First-principles data

When In5SnSb3Te (P1, triclinic) is calculated with Boltzmann equation in the hybrid HSE06 (remark: k-mesh untested), the highest-to-lowest directional ratio of lattice thermal conductivity κl at 300 K obtained by solving the BTE with HSE06 is 1.02, the smallest eigenvalue of κ_lat (HSE06, phonon BTE, T = 300 K) is 5.88 W/(m·K), the mean phonon thermal conductivity at 300 K from Boltzmann transport with the HSE06 hybrid functional is 5.94 W/(m·K) and the HSE06 mean lattice thermal conductivity κ_lat at 300 K including boundary scattering in 20 nm grains is 1.4 W/(m·K). When Cu3ZnV4O14 (P1, triclinic) is calculated with Boltzmann equation in the hybrid HSE06 (remark: without scattering by spins), the highest-to-lowest directional ratio of lattice thermal conductivity κl at 300 K obtained by solving the BTE with HSE06 is 2.37, the smallest eigenvalue of κ_lat (HSE06, phonon BTE, T = 300 K) is 0.97 W/(m·K) and the mean phonon thermal conductivity at 300 K from Boltzmann transport with the HSE06 hybrid functional is 1.79 W/(m·K).